Computed values

## spiroffite (Mn₂Te₃O₈)
r2SCAN+U results
density: 4.99 g/cm³
energy above competing phases: -18 meV/atom

## CrO(AsO4) (P21/c)
r2SCAN+U+rVV10 results
bulk modulus: 74 GPa

## Y₃Mg₅ (No. 65), Zn replacing Mg (site 3 of 3), 1 in 20
SG4 results
remark: doubtful: it includes the strain energy of another functional's geometry
substitution energy: -0.4 eV

## Zr6NiAs2 (P-62m)
r2SCAN results
states at the Fermi level per eV per atom of its element (Zr 4d): 0.87
states at the Fermi level per eV per atom of its element (Ni 3d): 0.42
states at the Fermi level per eV per atom of its element (As 4s): 0.010
states at the Fermi level per eV per atom of its element (As 4p): 0.089

## AuSi (No. 63)
r2SCAN results
reflectance (450 nm): 49 %
reflectance (550 nm): 47 %
reflectance (633 nm): 43 %
reflectance (650 nm): 44 %

## In₂SrP₂ (No. 166)
r2SCAN+SOC results
remark: The undoped crystal's own electrons and holes change the coefficient by 10 μV/K or more up to 10¹⁸ per cm³ at 900 K, and the second set's often at heavier doping and lower temperature too. Those values hang on the gap, and on giving electrons and holes the same relaxation time. r2SCAN usually makes a gap too narrow. HSE06 gives these bands a gap of 0.95 eV
undoped conductivity over relaxation time (a, 600 K): 0.0014 ×10¹⁸ per Ω m s
undoped conductivity over relaxation time (a, 900 K): 0.030 ×10¹⁸ per Ω m s
undoped conductivity over relaxation time (c, 600 K): 0.0032 ×10¹⁸ per Ω m s
undoped conductivity over relaxation time (c, 900 K): 0.066 ×10¹⁸ per Ω m s

## B-type Tb₂Si₂O₇, (01-1) face, outermost layer O, subsurface TbO₂, from the bulk band edges
HSE06 results
remark: 4f levels left out
surface electron affinity: 1.1 eV

## Pt3Ni5 (I-4m2)
PET-OMat-S (machine-learned potential) results
shear modulus (Hill average): 82.33 GPa
Young's modulus (Hill average): 218.3 GPa
elastic constant C11: 276.3 GPa
elastic constant C12: 175.4 GPa
elastic constant C13: 171.4 GPa
elastic constant C33: 293.8 GPa

## Al₈Fe₄Y (No. 139)
PBEsol results
electron phonon coupling lambda (carriers by spin, minority): 0.41
transport electron phonon coupling (carriers by spin, minority): 0.35

## SbI3Cl8 (P-1)
r2SCAN+rVV10 results
mean Bader charge (Sb): 2.34 e
mean Bader charge (I): 0.46 e
mean Bader charge (Cl): -0.46 e

## TaAu (Cmcm)
HSE12s results
bulk modulus: 196 GPa

## Zr₂P₂O₁₂Se (No. 9)
r2SCAN results
electron mass (normal to the bc plane): 0.77 m_e
electron mass (along c): 5.4 m_e
electron mass (along b): 5.8 m_e